First-principles data

## I4/mmm Sr2ZnN2(001) on R-3m SmSI(0001)
r2SCAN+rVV10 with HSE06 band edges results
remark: 4f levels left out
E<sub>v</sub>(film) - E<sub>v</sub>(substrate): 2.30 eV
E<sub>c</sub>(film) - E<sub>c</sub>(substrate): 0.74 eV

## cubic CeO<sub>2</sub>(110)/orthorhombic P(010) heterostructure
r2SCAN+rVV10 with HSE06 band edges results
E<sub>v</sub>(film) - E<sub>v</sub>(substrate): -1.71 eV
E<sub>c</sub>(film) - E<sub>c</sub>(substrate): 1.37 eV

## orthorhombic P<sub>2</sub>O<sub>5</sub>(100)/orthorhombic perovskite BaTiO<sub>3</sub>(010) heterostructure
r2SCAN+rVV10 with HSE06 band edges results
E<sub>v</sub>(film) - E<sub>v</sub>(substrate): -1.94 eV
E<sub>c</sub>(film) - E<sub>c</sub>(substrate): 2.15 eV

## C2/c Y2SiO5(10-1) on Pnma YF3(010)
r2SCAN+rVV10 with HSE06 band edges results
E<sub>v</sub>(film) - E<sub>v</sub>(substrate): 3.40 eV
E<sub>c</sub>(film) - E<sub>c</sub>(substrate): -0.350 eV